{"compound": "Sr6CdZr(BO3)6", "space_group": "No. 148", "method": "r²SCAN", "C_V at 50 K [J/(mol K)]": 115, "C_V at 100 K [J/(mol K)]": 275, "C_V at 200 K [J/(mol K)]": 451, "C_V at 298 K [J/(mol K)]": 547, "C_V at 600 K [J/(mol K)]": 691, "C_V at 1000 K [J/(mol K)]": 752}
{"compound": "ZnTeO3", "space_group": "No. 61", "method": "r²SCAN", "lattice vibrational entropy at 50 K [J/(mol K)]": 12.0, "lattice vibrational entropy at 100 K [J/(mol K)]": 37.5, "lattice vibrational entropy at 200 K [J/(mol K)]": 83.0, "lattice vibrational entropy at 298 K [J/(mol K)]": 119.5, "lattice vibrational entropy at 600 K [J/(mol K)]": 195.5, "lattice vibrational entropy at 1000 K [J/(mol K)]": 256.0}
{"compound": "naldrettite (Pd2Sb)", "method": "r²SCAN", "energy above the ground-state hull [meV/atom]": 0.0, "cohesive energy per atom [eV/atom]": 4.03, "electronic DOS g(E_F) [per eV per atom]": 0.24, "bare electronic specific heat coefficient γ [mJ/(mol K²)]": 1.68, "theoretical density [g/cm3]": 10.53, "formation energy per atom including spin-orbit coupling [eV/atom]": -0.437, "experimental value": "density = 10.694 g/cm³ (naldrettite, calculated from X-ray cell)"}
{"compound": "V2WSi6", "space_group": "No. 21", "method": "PBEsol+DMFT", "γ_el [mJ/(mol K²)]": 12.609}